First-principles data

Formula; Space group; Case; Method; Result
W₂B; I4/mcm, tetragonal; +5.4% shear strain between [001] and [100]; PET-OMAD-S (machine-learned potential); "E_strained − E_unstrained 17.97 meV/atom; stress in shear 8.801 GPa"
Pb₃Sn₃S₄Se₂; P3m1, trigonal; +2% uniaxial strain along [0001]; N12; "E_strained − E_unstrained 0.684 meV/atom; uniaxial normal stress (compression negative) 0.548 GPa"
SiO₂; C222₁, orthorhombic; +2.4% shear strain between [100] and [010]; Vashishta (force field); "E_strained − E_unstrained 0.445 meV/atom; stress in shear 0.435 GPa"
stannite Cu2HgGeS4; I-42m; +3.38% shear strain between [001] and [110]; optPBE-vdW; "E_strained − E_unstrained 2.483 meV/atom; stress in shear 1.128 GPa"
CdO; Fm3̄m, cubic; -2% biaxial strain in the (001) plane; PET-OMat-S (machine-learned potential); "E_strained − E_unstrained 6.327 meV/atom; average in-plane normal stress (+ tensile, − compressive) -3.890 GPa"
LiCdPTe₄; I4̄, tetragonal; -2.4% uniaxial strain along [110]; LDA; "E_strained − E_unstrained 0.786 meV/atom; uniaxial normal stress (compression negative) -0.335 GPa"
Cd₂HgZn₃S₆; P3m1, trigonal; +1% biaxial strain in the (10-10) plane; Stillinger-Weber (force field); "E_strained − E_unstrained 1.895 meV/atom; average in-plane normal stress (+ tensile, − compressive) 1.341 GPa"
In₅P₂Bi₂Sb; C2, monoclinic; +1.5% biaxial strain in the (001) plane; SG4; "E_strained − E_unstrained 2.827 meV/atom; average in-plane normal stress (+ tensile, − compressive) 0.987 GPa"
Zn₅S₄Te; P3m1, trigonal; -3% uniaxial strain along [1-100], other dimensions held; GGA-PBEsol; "E_strained − E_unstrained 6.889 meV/atom; uniaxial normal stress (compression negative) -3.566 GPa"
CaC2-type YC₂; -; +1% uniaxial strain along [110]; CHGNet 0.3.0 (machine-learned potential); "E_strained − E_unstrained 0.690 meV/atom; uniaxial normal stress (compression negative) 1.484 GPa"
NaTbO2; I41/amd; -1% biaxial strain in the (001) plane; PET-OMat-S (machine-learned potential); "E_strained − E_unstrained 1.951 meV/atom; average in-plane normal stress (+ tensile, − compressive) -2.224 GPa"
rock-salt SnSe; Fm3̄m, cubic; -4.5% uniaxial strain along [111], other dimensions held; PET-OMat-S (machine-learned potential); "E_strained − E_unstrained 11.07 meV/atom; uniaxial normal stress (compression negative) -2.901 GPa"
MgZnO₂; R3̄m, rhombohedral; -0.8% uniaxial strain along [0001]; r²SCAN; "E_strained − E_unstrained 0.586 meV/atom; uniaxial normal stress (compression negative) -2.380 GPa"
ScSnSbTe₄; R3m, rhombohedral; +2% uniaxial strain along [0001]; r2SCAN+rVV10; "E_strained − E_unstrained 1.590 meV/atom; uniaxial normal stress (compression negative) 0.784 GPa"
cubic CsPbCl₃; Pm3̄m, cubic; -0.5% biaxial strain in the (001) plane; CHGNet 0.3.0 (machine-learned potential); "E_strained − E_unstrained 0.303 meV/atom; average in-plane normal stress (+ tensile, − compressive) -0.262 GPa"
h-ZrRuP; P-62m; -0.5% biaxial strain in the (11-20) plane; GGA-PBEsol; "E_strained − E_unstrained 0.905 meV/atom; average in-plane normal stress (+ tensile, − compressive) -1.971 GPa"
K2NiF4-type Ba₂SnO₄; -; +1% uniaxial strain along [001]; r²SCAN; "E_strained − E_unstrained 0.727 meV/atom; uniaxial normal stress (compression negative) 1.527 GPa"
1T-HfSe₂; P3̄m1, trigonal; +0.8% uniaxial strain along [1-100]; rev-vdW-DF2; "E_strained − E_unstrained 0.574 meV/atom; uniaxial normal stress (compression negative) 0.940 GPa"
Ni₂GeS₄; Fd3̄m, cubic; -1.5% biaxial strain in the (001) plane; PET-OMat-S (machine-learned potential); "E_strained − E_unstrained 1.454 meV/atom; average in-plane normal stress (+ tensile, − compressive) -0.698 GPa"
V₂TiSiC₄; P3m1, trigonal; +1.5% uniaxial strain along [0001]; MACE-MPA-0 (machine-learned potential); "E_strained − E_unstrained 1.457 meV/atom; uniaxial normal stress (compression negative) 2.701 GPa"
NaCl-type CdS; -; +0.5% uniaxial strain along [110]; GGA-PBEsol; "E_strained − E_unstrained 0.141 meV/atom; uniaxial normal stress (compression negative) 0.468 GPa"
Pb2SiGe2; Cm; +1% uniaxial strain along [100]; GGA-PBEsol; "E_strained − E_unstrained 0.585 meV/atom; uniaxial normal stress (compression negative) 0.692 GPa"
Mg₅ZnS₂Te₄; P3m1, trigonal; +2.4% biaxial strain in the (0001) plane, other dimensions held; r²SCAN; "E_strained − E_unstrained 10.19 meV/atom; average in-plane normal stress (+ tensile, − compressive) 2.227 GPa"
Sr₃Sb₂O₈; R3̄m, rhombohedral; -1% biaxial strain in the (0001) plane; GGA-PBEsol; "E_strained − E_unstrained 1.351 meV/atom; average in-plane normal stress (+ tensile, − compressive) -1.182 GPa"